First-principles data

Task: estimate the DFT-PBEsol result for gamma′-Fe$_{4}$C (space group Pm$\bar{3}$m).
Answer: volume of the conventional unit cell 51.99 Å³ and number of atoms in the cell 5

Q: What does mBEEF give for orthorhombic Cd$_{2}$HgS$_{2}$Se (space group Cmc2$_{1}$)?
A: The unit cell volume (Z = 4) is 649.6 Å³ and the volume per atom is 27.07 Å³.

Q: What does r²SCAN+U give for cubic TiV$_{2}$O$_{4}$ (space group Fd$\bar{3}$m)?
A: The conventional cell volume (Z = 8) is 618.8 Å³ and the volume per atom is 11.05 Å³.

Q: What does DFT-PBEsol give for rhombohedral Co$_{2}$Cu$_{5}$ (space group R$\bar{3}$m)?
A: The volume of the conventional unit cell (hexagonal axes, Z = 3) is 231.9 Å³.

Task: estimate the MACE-MPA-0 (machine-learned potential) result for cubic DyPtPb (space group F$\bar{4}$3m) (remark: not the ground state).
Answer: unit-cell volume (12 atoms) 309.9 Å³

Q: What does DFT-PBE give for orthorhombic Pb$_{3}$HfTi$_{2}$O$_{9}$ (space group Cmmm)?
A: The unit-cell volume is 394.9 Å³ and the number of atoms in the cell is 30.

Task: estimate the r²SCAN+U+rVV10 result for orthorhombic KMnBr$_{3}$ (space group Pnma).
Answer: cell volume V (Z = 4) 561.0 Å³ and volume per atom 28.05 Å³

Q: What does PBE+U give for CaSmCrO4 (space group Cmc21)?
A: The unit cell volume is 357.0 Å³, the number of atoms in the cell is 28 and the volume per atom is 12.75 Å³.

Task: estimate the DFT (r2SCAN) result for orthorhombic YAlN$_{2}$ (space group Fdd2).
Answer: cell volume V (Z = 8) 405.8 Å³

Q: What does DFT (r2SCAN) give for trigonal Hf$_{4}$Ta$_{2}$AlC$_{5}$ (space group P$\bar{3}$m1)?
A: The unit cell volume (Z = 2) is 319.7 Å³ and the volume per atom is 13.32 Å³.

Q: What does DFT (r2SCAN) give for SrZnGa2 (space group Cmcm)?
A: The volume of the conventional unit cell (Z = 4) is 339.5 Å³.

Task: estimate the hybrid DFT (HSE06) result for monoclinic CaMn$_{2}$F$_{10}$ (space group C2).
Answer: cell volume V (Z = 2) 387.9 Å³ and volume per atom 14.92 Å³

Task: estimate the DFT (r2SCAN) result for hexagonal TaC (space group P6$_{3}$/mmc).
Answer: conventional cell volume (Z = 4) 88.64 Å³

Task: estimate the PBE+U result for Rb2KFeF5 (space group P4/mbm).
Answer: unit cell volume 369.5 Å³ and number of atoms in the cell 18

Task: estimate the DFT-PBE result for monoclinic VNb (space group P2$_{1}$/m).
Answer: unit cell volume 63.45 Å³, number of formula units Z 2 and volume per atom 15.86 Å³

Task: estimate the hybrid DFT (HSE06) result for monoclinic AgP$_{2}$ (space group P2$_{1}$/c).
Answer: cell volume V 228.4 Å³, number of formula units Z 4 and volume per atom 19.03 Å³